Calculated properties

Within r²SCAN, monoclinic CoPd6Cu3 (space group P21/m, No. 11) is found to have a states at the Fermi level per eV per atom of its element (Co 3d) of 0.46, a states at the Fermi level per eV per atom of its element (Pd 4d) of 0.47 and a states at the Fermi level per eV per atom of its element (Cu 3d) of 0.16.
CsCl-type ScCo was studied in r²SCAN, where its shear modulus equals 66.4 GPa, its Young's modulus equals 163 GPa, its Poisson ratio equals 0.23, its density equals 5.58 g/cm³, its hydrostatic bulk modulus equals 101 GPa and its universal anisotropy index equals 0.07.
orthorhombic HfTiSb (space group Pnma, No. 62) was studied in r²SCAN, where its nearest neighbours (Ti–Sb) equals 2.75 Å and its nearest neighbours (Hf–Sb) equals 2.91 Å.
Within r²SCAN, monoclinic In5P3As2 (space group C2, No. 5) is found to have a mean electron effective mass of 0.05 electron masses.
A substitutional Cd impurity at the Al site (site 1 of 2) in triclinic Ga3Al2BAs6 (space group P1, No. 1) (1 out of 4) was studied in HSE, where its substitution energy equals 1.90 eV.
monoclinic Ca3Pt3Al8 (space group C2/m, No. 12) was studied in r²SCAN, where its unscreened plasma energy of free electrons equals 3.61 eV, its least unscreened plasma energy over polarisations equals 2.31 eV, its lowest plasmon equals 14.79 eV, its plasmonic quality −ε1/ε2 at 633 nm equals 0.17, its sunlight absorbed by an opaque piece equals 39 % and its daylight through a 10 nm film equals 23 %.
The (010) surface of Ni6GaAl5 (space group Cmmm) (6.1 Å film) was studied in HSE, where its work function equals 4.78 eV.
hexagonal CeZnGa (space group P63/mmc, No. 194) was studied in r²SCAN, where its unscreened plasma energy of free electrons equals 1.39 eV, its lowest plasmon equals 12.92 eV, its plasmonic quality −ε1/ε2 at 633 nm equals 0.06, its sunlight absorbed by an opaque piece equals 46 %, its daylight through a 10 nm film equals 29 % and its mean interband ε2 from 800 to 2500 nm equals 42.
CdS/Zn0.5625Mg0.4375Se on InP(001) was studied in HSE06 + spin-orbit coupling, where its electron barrier from the first layer into the second equals 0.840 eV, its hole barrier from the first layer into the second equals -0.287 eV, its computed first layer's gap equals 2.092 eV and its computed second layer's gap equals 2.645 eV.
monoclinic LiAlP2S6 (space group C2/c, No. 15) was studied in r2SCAN+rVV10, where its gap slope with pressure equals -37.2 meV/GPa, its computed gap slope with log volume equals 0.78 eV, its computed least direct gap slope with log volume equals 0.93 eV and its hydrostatic bulk modulus equals 21.0 GPa.
orthorhombic Y3GaS6 (space group Cmc21, No. 36) was studied in r²SCAN, where its isochoric specific heat at 298 K equals 0.430 J/(g K).
Sb substituting for Se in Ga3AlSeTe5 (space group Cm) (1 in 5) was studied in GGA-PBEsol, where its substitution energy equals 1.41 eV.
Within HSE, monoclinic TiRhSn (space group Cm, No. 8) is found to have a computed band gap of 0.73 eV.
rhombohedral Na3Ba(NO3)4 (space group R32, No. 155) was studied in HSE, where its computed gap of one spin equals 5.11 eV.
Within HSE06 + spin-orbit coupling, holes in Ba2ZnAs2 (space group Ibam) is found to have a Seebeck coefficient at 600 K (doping 1e+18 per cm³) of 688 μV/K, a Seebeck coefficient at 600 K (doping 1e+19 per cm³) of 490 μV/K, a Seebeck coefficient at 600 K (doping 1e+20 per cm³) of 294 μV/K and a Seebeck coefficient at 600 K (doping 1e+21 per cm³) of 103 μV/K.
A 2D slab of triclinic Sn3Se2S4 (space group P-1, No. 2) (number of layers: 1) was studied in PET-OMat-S+D3(BJ) (machine-learned potential), where its cleavage energy equals 0.32 J/m².
CsCl-type CuBe was studied in r²SCAN, where its resistivity rise at 300 K equals 0.43 % per K, its resistivity at 77 K equals 0.40 μΩ cm, its resistivity of 8nm wire along best of three axes at 300 K equals 9.9 μΩ cm, its current weighted mean free path at 300 K equals 17 nm, its Drude lifetime at 300 K equals 13 fs and its electronic thermal conductivity by Wiedemann Franz at 300 K equals 190 W/(m K).
rhombohedral Sr2IrZn (space group R3m, No. 160) was studied in r2SCAN+rVV10, where its mean interband ε2 from 800 to 2500 nm equals 20.
triclinic Au13Al2 (space group P-1, No. 2) was studied in r²SCAN, where its field gradient Vzz (Al) equals 0.70 ×10²¹ V/m², its field gradient's asymmetry (Al) equals 0.14, its quadrupole coupling size (Al) equals 2.48 MHz and its highest NQR line (Al) equals 0.741 MHz.
hexagonal Ti2RhPtSi2 (space group P-6m2, No. 187) was studied in SevenNet-l3i5 (machine-learned potential) (remark: doubtful: it relaxed to a cell whose proportions differ from the given one's by over 8%), where its formation energy equals -0.88 eV per atom.
orthorhombic LiPdRhO4 (space group Imma, No. 74) was studied in r²SCAN, where its formation energy equals -1.10 eV per atom.
Within r²SCAN, monoclinic Ir2Ga (space group C2/m, No. 12) is found to have a states at the Fermi level per eV per atom of its element (Ir 5d) of 0.70, a states at the Fermi level per eV per atom of its element (Ga 4s) of 0.056 and a states at the Fermi level per eV per atom of its element (Ga 4p) of 0.11.
Within GGA-PBEsol, orthorhombic TiRu4Al3 (space group Cmmm, No. 65) (remark: doubtful: it relaxed to a cell whose proportions differ from the given one's by over 8%) is found to have a volume of 13.5 Å³ per atom.
Within GGA-PBEsol, trigonal BaNiBiO6 (space group P312, No. 149) is found to have a transverse speed of sound in a polycrystal of 1.911 km/s and an elastic Debye temperature of 259.6 K.
tetragonal Ca2MgNpN4 (space group I4/mmm, No. 139) was studied in r²SCAN, where its rms displacement along one axis at 298 K (Ca) equals 0.067 Å, its rms displacement along one axis at 298 K (Mg) equals 0.112 Å, its rms displacement along one axis at 298 K (Np) equals 0.054 Å and its rms displacement along one axis at 298 K (N) equals 0.081 Å.
Within HSE06 + spin-orbit coupling, hole-type charge carriers in tetragonal NbO(AsO4) (space group P4/n, No. 85) is found to have a Seebeck coefficient at 300 K (doping 1e+18 per cm³) of 760 μV/K, a Seebeck coefficient at 300 K (doping 1e+19 per cm³) of 561 μV/K, a Seebeck coefficient at 300 K (doping 1e+20 per cm³) of 364 μV/K and a Seebeck coefficient at 300 K (doping 1e+21 per cm³) of 171 μV/K.
cubic Cs2NaLuAt6 (space group Fm-3m, No. 225) was studied in r2SCAN+rVV10, where its electron density of states mass equals 0.22 m_e, its effective density of conduction states at 300 K equals 2.6e+18 per cm³, its distance to the next conduction band equals 0.11 eV, its hole mass equals 1.1 m_e, its hole density of states mass equals 4.3 m_e and its effective density of valence states at 300 K equals 2.3e+20 per cm³.
Y2Ni6Ge3 (space group P-62m) was studied in r²SCAN, where its plasma frequency equals 3.05 eV, its rms Fermi velocity equals 3.05 ×10⁵ m/s, its resistivity times mean free path equals 18.4 ×10⁻¹⁶ Ω m², its lowest plasma frequency equals 2.95 eV, its highest plasma frequency equals 3.10 eV and its resistivity times mean free path along best axis equals 16.4 ×10⁻¹⁶ Ω m².
Within r²SCAN, Sc2IrCu (space group P4/mmm) is found to have a field gradient Vzz (Sc) of -0.72 ×10²¹ V/m², a field gradient's asymmetry (Sc) of 0.00, a quadrupole coupling size (Sc) of 3.81 MHz, a highest NQR line (Sc) of 0.816 MHz, a field gradient Vzz (Cu) of 1.12 ×10²¹ V/m² and a field gradient's asymmetry (Cu) of 0.00.
TlCaBiF6 (space group P-31c) was studied in r²SCAN, where its electrons per atom (filled shells, Tl 6s) equals 1.9, its band centre from the valence band top (filled shells, Tl 6s) equals -1.98 eV, its electrons per atom (filled shells, Tl 6p) equals 0.3, its band centre from the valence band top (filled shells, Tl 6p) equals -3.07 eV, its electrons per atom (filled shells, Bi 6s) equals 1.9 and its band centre from the valence band top (filled shells, Bi 6s) equals -7.57 eV.
Within HSE, tetragonal Pb3Sn2Se5 (space group I4/mmm, No. 139) is found to have a computed smallest direct gap of 0.197 eV.
Within HSE06 + spin-orbit coupling, electrons in the conduction band of orthorhombic MgAuO2 (space group Cmmm, No. 65) is found to have a highest power factor over relaxation time (300 K) of 32 ×10¹⁰ W/(m K² s), a highest power factor over relaxation time (600 K) of 45 ×10¹⁰ W/(m K² s) and a highest power factor over relaxation time (900 K) of 47 ×10¹⁰ W/(m K² s).